r2SCAN+U run on ZnPtCrO3 (Cm, #8) finished: unit cell volume = 1769 Å³, number of atoms in the cell = 156
DFT (r2SCAN) run on Ir3Si (Pnma, #62) finished: unit cell volume = 221.6 Å³, number of atoms in the cell = 16, volume per atom = 13.85 Å³
DFT-PBEsol run on zincite (ZnO) finished: unit cell volume (4 atoms) = 47.16 Å³
SCAN+rVV10 run on BiSbTe3 (P2/m) finished: unit cell volume = 333.9 Å³, number of atoms in the cell = 10
DFT (r2SCAN) run on SrAgO2 (P4/mmm, #123) finished: unit cell volume = 59.28 Å³, number of atoms in the cell = 4
PET-MAD-S 1.6+D3(BJ) (machine-learned potential) run on CsNa2CuS2 (P4mm, #99) finished: unit cell volume = 164.1 Å³, number of atoms in the cell = 6
hybrid DFT (HSE06) run on Ba2MnZn2P2O2 (I4/mmm, #139) finished: unit cell volume = 336.3 Å³, number of formula units Z = 2
r2SCAN+rVV10 run on TaSe (R-3m, #166) finished: unit cell volume (hexagonal axes, 12 atoms) = 252.1 Å³
DFT (r2SCAN) run on Nb2CoNi2Si4 (P3m1, #156) finished: unit cell volume = 130.4 Å³, number of atoms in the cell = 9, volume per atom = 14.49 Å³
optB88-vdW run on bcc W finished: unit cell volume (2 atoms) = 32.32 Å³
DFT (LDA) run on Ga3BN4 (P-43m, #215) finished: unit cell volume = 77.03 Å³, number of formula units Z = 1, volume per atom = 9.628 Å³
r2SCAN+rVV10 run on Cd5Te4Se (I-4, #82) finished: unit cell volume = 665.0 Å³, number of formula units Z = 2